Calculated properties

crystal & symmetry & case & theory & remark & bulk modulus B$_{0}$ [GPa] \\
\hline
Rh$_{2}$WMg & P4/mmm, no. 123 & - & r²SCAN & - & 180 \\
CaSrSi$_{4}$ & P-3m1, no. 164 & - & r²SCAN & - & 62 \\
ZrV3In2C2 & P3m1 & - & GGA-PBEsol & - & 147 \\
CrNaRb$_{2}$F$_{6}$ & Fm-3m, no. 225 & - & r²SCAN+U & - & 49 \\
CrMnFeGe & F-43m & - & r²SCAN & - & 136 \\
Cu$_{2}$Ni$_{5}$W & I4/mmm, no. 139 & - & r²SCAN & - & 221 \\
GaAlAg$_{2}$O$_{4}$ & P-6m2, no. 187 & (2,2) superlattice & GGA-PBEsol & - & 163 \\
BeSiP$_{2}$ & I-42d, no. 122 & - & r²SCAN+rVV10 & - & 101 \\
Cu$_{2}$Mg$_{2}$Sr & C2/m, no. 12 & - & r²SCAN & - & 40 \\
Bi$_{2}$Ge$_{3}$Te$_{6}$ & R-3m, no. 166 & - & r²SCAN+rVV10 & - & 37 \\
Ca10As4O3 & I4/mmm & - & r²SCAN+rVV10 & - & 63 \\
stannite-type SnMgCu$_{2}$Se$_{4}$ & - & - & r²SCAN & - & 59 \\
Co$_{2}$Mg$_{2}$Ge & P4/mbm, no. 127 & - & r²SCAN & doubtful & 108 \\
ScNi4As2 & P42/mnm & - & r²SCAN & - & 169 \\
Mn$_{16}$NaO$_{32}$ & Pm, no. 6 & - & r²SCAN+U & - & 138 \\
TaZr$_{3}$Sc$_{3}$N$_{8}$ & R-3m, no. 166 & - & r²SCAN & - & 216 \\
Sn$_{4}$Ni$_{2}$Ca$_{3}$ & C2/m, no. 12 & - & r²SCAN & - & 58 \\
AuAgSr$_{2}$O$_{4}$ & C2/m, no. 12 & - & HSE & - & 89 \\
Ni$_{6}$MnTa & P4/mmm, no. 123 & - & r²SCAN & - & 210 \\
Pt$_{2}$OsMo$_{3}$ & Pmma, no. 51 & - & GGA-PBEsol & - & 315 \\
MgSr & Pm-3m, no. 221 & - & r²SCAN & - & 20 \\
ScTa2Pt9 & P4/mmm & - & r²SCAN & - & 257 \\
Be$_{2}$NbZr$_{3}$B$_{6}$ & P6/mmm, no. 191 & - & r²SCAN & - & 219 \\
In$_{2}$Cu$_{2}$O$_{5}$ & Pna2$_{1}$, no. 33 & - & r²SCAN+U & - & 146 \\